Computed values

[r2SCAN meta-GGA] rhombohedral F6FrI (R-3): hole mass (in the ab plane) = 9.3 m_e, hole mass (along c) = 23 m_e
[r²SCAN+rVV10] trigonal potassium lithium actinium antimonide KLi2AcSb2 (P-3m1): hole mass (in the ab plane) = 0.39 m_e, hole mass (along c) = 0.95 m_e
[r²SCAN+U] Ni2InGeO6 (P1): hole mass (at 17° from the normal to the ab plane) = 3.8 m_e, hole mass (at 20° from [011]) = 5.0 m_e, hole mass (at 2° from a) = 12 m_e
[r²SCAN+rVV10] tetragonal AlKS4Si (I-4): hole mass (in the ab plane) = 3.0 m_e, hole mass (along c) = 3.4 m_e
[r2SCAN meta-GGA] rhombohedral europium neptunium oxide Eu6NpO12 (R-3): hole mass (in the ab plane) = 6.6 m_e, hole mass (along c) = 9.5 m_e
[r2SCAN meta-GGA] tetragonal silver palladium gold fluoride AgPdAuF6 (P42nm): hole mass (in the ab plane) = 5.7 m_e, hole mass (along c) = 21 m_e
[r²SCAN+U] monoclinic FeO6SbZn2 (P21/m): hole mass (at 14° from [101]) = 2.4 m_e, hole mass (along b) = 4.8 m_e, hole mass (at 15° from [10−1]) = 6.9 m_e
[r²SCAN+U] Na2NiAlF7 (Imma): hole mass (along a) = 1.9 m_e
[r2SCAN meta-GGA] tetragonal barium lanthanum fluoride BaLaF5 (P4/mmm): hole mass (in the ab plane) = 17 m_e, hole mass (along c) = 6.9 m_e
[r2SCAN meta-GGA] monoclinic sodium copper fluoride NaCu2F6 (C2/m): hole mass (at 17° from [10−1]) = 10 m_e, hole mass (along b) = 13 m_e
[r2SCAN meta-GGA] rhombohedral rubidium uranium zirconium oxide Rb2U3ZrO12 (R-3m): hole mass (in the ab plane) = 8.4 m_e, hole mass (along c) = 1.1 m_e
[r²SCAN+U] Rb2CoF4 (I4/mmm): hole mass (in the ab plane) = 18 m_e
[r²SCAN+U] triclinic BHKO9P2V (P-1): hole mass (at 8° from a) = 6.6 m_e, hole mass (at 8° from the normal to the ab plane) = 14 m_e
[r²SCAN+rVV10] monoclinic N2OS3 (Cc): hole mass (at 13° from [101]) = 3.9 m_e, hole mass (along b) = 6.5 m_e, hole mass (at 9° from [10−1]) = 12 m_e
[r2SCAN meta-GGA] α-AgO3V (C2/c): hole mass (at 34° from the normal to the ab plane) = 1.2 m_e, hole mass (at 34° from a) = 3.7 m_e, hole mass (along b) = 4.4 m_e
[r2SCAN meta-GGA] Li2SrSiO4 (P3121): hole mass (in the ab plane) = 7.8 m_e, hole mass (along c) = 4.8 m_e